Simulation summary

Calculations on AuClS2 in C2221, no. 20 with r2SCAN+D3(BJ) yield a conventional cell volume (Z = 4) of 389.6 Å³ and a volume per atom of 24.35 Å³.
Calculations on Ge2Si4W3 in Fmm2, no. 42 with MACE-MPA-0 (machine-learned potential) yield a unit-cell volume (Z = 4) of 506.3 Å³.
Calculations on InTe in I4/mcm, no. 140 with SevenNet-l3i5 (machine-learned potential) yield a cell volume V (Z = 8) of 542.8 Å³.
With r²SCAN, we obtain for Be6Ir7U4 in Im-3m, no. 229 a cell volume V (34 atoms) of 516.1 Å³.
Calculations on AsNiTi in P63/mmc, no. 194 with r²SCAN (remark: doubtful: it relaxed to a cell whose proportions differ from the given one's by over 8%) yield a conventional cell volume of 85.91 Å³ and a number of atoms in the cell of 6.
With r2SCAN+rVV10, we obtain for Rb2NiBr6 in Fm-3m a unit-cell volume (Z = 4) of 1047 Å³.
With r²SCAN, we obtain for B4Ru4Y in P42/nmc, no. 137 a cell volume of 208.6 Å³ and a number of formula units Z of 2.
With optB86b-vdW, we obtain for ISb in C2/m, no. 12 a cell volume V (Z = 8) of 607.8 Å³.
With PET-OMat-S (machine-learned potential), we obtain for SiSn7 in P-43m, no. 215 a unit cell volume of 275.7 Å³ and a number of formula units Z of 1.
With HSEsol, we obtain for KLiS in P4/nmm, no. 129 a unit-cell volume of 125.3 Å³ and a number of formula units Z of 2.
Calculations on Lu3BC3 in Cmcm with r²SCAN yield a unit cell volume of 387.0 Å³ and a number of formula units Z of 4.
Calculations on Be3CdS3Se in Pmm2, no. 25 with r²SCAN yield a unit cell volume of 140.3 Å³ and a number of atoms in the cell of 8.